BaAsF<sub>5</sub> in Pbcm, No. 57 was studied in r2SCAN, where its 50 K vibrational entropy equals 27.3 J/(mol K), its 100 K vibrational entropy equals 74.2 J/(mol K), its 200 K vibrational entropy equals 153.3 J/(mol K), its 298 K vibrational entropy equals 211.4 J/(mol K), its 600 K vibrational entropy equals 325.5 J/(mol K) and its 1000 K vibrational entropy equals 412.3 J/(mol K). Within r2SCAN+U, 2H-CuCrO<sub>2</sub> is found to have a 50 K vibrational entropy of 5.6 J/(mol K), a 100 K vibrational entropy of 19.6 J/(mol K), a 200 K vibrational entropy of 48.8 J/(mol K), a 298 K vibrational entropy of 75.2 J/(mol K), a 600 K vibrational entropy of 134.0 J/(mol K) and a 1000 K vibrational entropy of 182.4 J/(mol K). Within r2SCAN, LiBeSb in P6<sub>3</sub>mc, No. 186 is found to have a 50 K vibrational entropy of 5.7 J/(mol K), a 100 K vibrational entropy of 20.4 J/(mol K), a 200 K vibrational entropy of 50.4 J/(mol K), a 298 K vibrational entropy of 74.1 J/(mol K), a 600 K vibrational entropy of 122.1 J/(mol K) and a 1000 K vibrational entropy of 159.3 J/(mol K). AgTa<sub>2</sub>F<sub>12</sub> in P-1, No. 2 was studied in r2SCAN+rVV10, where its 50 K vibrational entropy equals 60 J/(mol K), its 100 K vibrational entropy equals 150 J/(mol K), its 200 K vibrational entropy equals 303 J/(mol K), its 298 K vibrational entropy equals 417 J/(mol K), its 600 K vibrational entropy equals 651 J/(mol K) and its 1000 K vibrational entropy equals 836 J/(mol K). Within r2SCAN+rVV10, Ag<sub>2</sub>InAlTe<sub>4</sub> in I-4, No. 82 is found to have a 50 K vibrational entropy of 77.6 J/(mol K), a 100 K vibrational entropy of 164.8 J/(mol K), a 200 K vibrational entropy of 282.4 J/(mol K), a 298 K vibrational entropy of 356.8 J/(mol K), a 600 K vibrational entropy of 493.6 J/(mol K) and a 1000 K vibrational entropy of 594.4 J/(mol K). Within r2SCAN+U, NaCo(SO4)F·2H2O in P2_1/m is found to have a 50 K vibrational entropy of 20 J/(mol K), a 100 K vibrational entropy of 66 J/(mol K), a 200 K vibrational entropy of 155 J/(mol K), a 298 K vibrational entropy of 230 J/(mol K), a 600 K vibrational entropy of 399 J/(mol K) and a 1000 K vibrational entropy of 545 J/(mol K). Within r2SCAN+U, MnSnSb<sub>2</sub>O<sub>8</sub> in Cmmm, No. 65 is found to have a 50 K vibrational entropy of 10 J/(mol K), a 100 K vibrational entropy of 46 J/(mol K), a 200 K vibrational entropy of 134 J/(mol K), a 298 K vibrational entropy of 214 J/(mol K), a 600 K vibrational entropy of 391 J/(mol K) and a 1000 K vibrational entropy of 536 J/(mol K). CsHBrCl in Ima2, No. 46 was studied in r2SCAN+rVV10, where its 50 K vibrational entropy equals 42.8 J/(mol K), its 100 K vibrational entropy equals 83.6 J/(mol K), its 200 K vibrational entropy equals 132.0 J/(mol K), its 298 K vibrational entropy equals 163.2 J/(mol K), its 600 K vibrational entropy equals 223.6 J/(mol K) and its 1000 K vibrational entropy equals 271.6 J/(mol K). Mg<sub>4</sub>TiN<sub>4</sub> in P-1, No. 2 was studied in r2SCAN, where its 50 K vibrational entropy equals 2.7 J/(mol K), its 100 K vibrational entropy equals 18.9 J/(mol K), its 200 K vibrational entropy equals 76.5 J/(mol K), its 298 K vibrational entropy equals 134.1 J/(mol K), its 600 K vibrational entropy equals 265.5 J/(mol K) and its 1000 K vibrational entropy equals 373.5 J/(mol K). Within r2SCAN+rVV10, Ag<sub>2</sub>MgSnTe<sub>4</sub> in I-4, No. 82 is found to have a 50 K vibrational entropy of 84.0 J/(mol K), a 100 K vibrational entropy of 172.8 J/(mol K), a 200 K vibrational entropy of 292.0 J/(mol K), a 298 K vibrational entropy of 368.0 J/(mol K), a 600 K vibrational entropy of 504.8 J/(mol K) and a 1000 K vibrational entropy of 606.4 J/(mol K). Within r2SCAN, HgZnS2 in Pmc21 is found to have a 50 K vibrational entropy of 29.2 J/(mol K), a 100 K vibrational entropy of 61.2 J/(mol K), a 200 K vibrational entropy of 111.6 J/(mol K), a 298 K vibrational entropy of 147.2 J/(mol K), a 600 K vibrational entropy of 214.0 J/(mol K) and a 1000 K vibrational entropy of 264.0 J/(mol K). Within r2SCAN+rVV10, Sr<sub>2</sub>MgSbAs in Cmc2<sub>1</sub>, No. 36 is found to have a 50 K vibrational entropy of 25.5 J/(mol K), a 100 K vibrational entropy of 75.0 J/(mol K), a 200 K vibrational entropy of 147.0 J/(mol K), a 298 K vibrational entropy of 193.5 J/(mol K), a 600 K vibrational entropy of 279.0 J/(mol K) and a 1000 K vibrational entropy of 342.5 J/(mol K). MgO in P6<sub>3</sub>mc, No. 186 was studied in r2SCAN, where its 50 K vibrational entropy equals 0.8 J/(mol K), its 100 K vibrational entropy equals 4.4 J/(mol K), its 200 K vibrational entropy equals 16.6 J/(mol K), its 298 K vibrational entropy equals 29.0 J/(mol K), its 600 K vibrational entropy equals 58.0 J/(mol K) and its 1000 K vibrational entropy equals 82.2 J/(mol K). Experiment gives MgO (Fm-3m) a standard entropy of 6.4 cal/(mol K) (298 K, low-temperature heat capacity). Within r2SCAN+rVV10, SrCr<sub>4</sub>Se<sub>8</sub> in R-3m, No. 166 is found to have a 50 K vibrational entropy of 58 J/(mol K), a 100 K vibrational entropy of 169 J/(mol K), a 200 K vibrational entropy of 346 J/(mol K), a 298 K vibrational entropy of 465 J/(mol K), a 600 K vibrational entropy of 685 J/(mol K) and a 1000 K vibrational entropy of 850 J/(mol K). Within r2SCAN, Cu<sub>2</sub>(PO<sub>4</sub>)F in C2/c, No. 15 is found to have a 50 K vibrational entropy of 11.2 J/(mol K), a 100 K vibrational entropy of 41.6 J/(mol K), a 200 K vibrational entropy of 104.0 J/(mol K), a 298 K vibrational entropy of 155.2 J/(mol K), a 600 K vibrational entropy of 268.8 J/(mol K) and a 1000 K vibrational entropy of 363.2 J/(mol K). ZnBeSe2 in Pmn21 was studied in r2SCAN, where its 50 K vibrational entropy equals 11.2 J/(mol K), its 100 K vibrational entropy equals 36.8 J/(mol K), its 200 K vibrational entropy equals 81.6 J/(mol K), its 298 K vibrational entropy equals 114.8 J/(mol K), its 600 K vibrational entropy equals 179.6 J/(mol K) and its 1000 K vibrational entropy equals 229.6 J/(mol K). Within r2SCAN, CsH<sub>2</sub>PO<sub>2</sub> in Pnma, No. 62 is found to have a 50 K vibrational entropy of 36.0 J/(mol K), a 100 K vibrational entropy of 75.6 J/(mol K), a 200 K vibrational entropy of 125.4 J/(mol K), a 298 K vibrational entropy of 158.4 J/(mol K), a 600 K vibrational entropy of 229.2 J/(mol K) and a 1000 K vibrational entropy of 292.2 J/(mol K). MgSO<sub>3</sub>·6H<sub>2</sub>O in R3, No. 146 was studied in r2SCAN+rVV10, where its 50 K vibrational entropy equals 28 J/(mol K), its 100 K vibrational entropy equals 80 J/(mol K), its 200 K vibrational entropy equals 191 J/(mol K), its 298 K vibrational entropy equals 285 J/(mol K), its 600 K vibrational entropy equals 520 J/(mol K) and its 1000 K vibrational entropy equals 734 J/(mol K). Experimentally, it has a standard entropy of 351 J/(mol K) for MgSO3(H2O)6 (trigonal, 298 K). Co2TiGa in Fm-3m was studied in r2SCAN, where its 50 K vibrational entropy equals 3.6 J/(mol K), its 100 K vibrational entropy equals 23.2 J/(mol K), its 200 K vibrational entropy equals 69.2 J/(mol K), its 298 K vibrational entropy equals 103.6 J/(mol K), its 600 K vibrational entropy equals 170.0 J/(mol K) and its 1000 K vibrational entropy equals 220.4 J/(mol K). MnAlF<sub>5</sub> in C2/c, No. 15 was studied in r2SCAN+U, where its 50 K vibrational entropy equals 11.9 J/(mol K), its 100 K vibrational entropy equals 41.3 J/(mol K), its 200 K vibrational entropy equals 103.6 J/(mol K), its 298 K vibrational entropy equals 154.7 J/(mol K), its 600 K vibrational entropy equals 261.8 J/(mol K) and its 1000 K vibrational entropy equals 347.9 J/(mol K). Ga<sub>8</sub>As<sub>7</sub>N in F-43m, No. 216 was studied in r2SCAN, where its 50 K vibrational entropy equals 51 J/(mol K), its 100 K vibrational entropy equals 162 J/(mol K), its 200 K vibrational entropy equals 357 J/(mol K), its 298 K vibrational entropy equals 496 J/(mol K), its 600 K vibrational entropy equals 763 J/(mol K) and its 1000 K vibrational entropy equals 963 J/(mol K). Within r2SCAN, SmRuAsO in P4/nmm, No. 129 is found to have a 50 K vibrational entropy of 10.8 J/(mol K), a 100 K vibrational entropy of 35.2 J/(mol K), a 200 K vibrational entropy of 80.0 J/(mol K), a 298 K vibrational entropy of 113.2 J/(mol K), a 600 K vibrational entropy of 178.4 J/(mol K) and a 1000 K vibrational entropy of 228.4 J/(mol K). MnZrSe<sub>3</sub> in C2/m, No. 12 was studied in r2SCAN, where its 50 K vibrational entropy equals 29.5 J/(mol K), its 100 K vibrational entropy equals 79.5 J/(mol K), its 200 K vibrational entropy equals 152.0 J/(mol K), its 298 K vibrational entropy equals 199.0 J/(mol K), its 600 K vibrational entropy equals 284.5 J/(mol K) and its 1000 K vibrational entropy equals 347.5 J/(mol K). MgNb<sub>2</sub>S<sub>4</sub> in Pnnm, No. 58 was studied in r2SCAN, where its 50 K vibrational entropy equals 6.3 J/(mol K), its 100 K vibrational entropy equals 32.2 J/(mol K), its 200 K vibrational entropy equals 100.1 J/(mol K), its 298 K vibrational entropy equals 155.4 J/(mol K), its 600 K vibrational entropy equals 268.1 J/(mol K) and its 1000 K vibrational entropy equals 355.6 J/(mol K).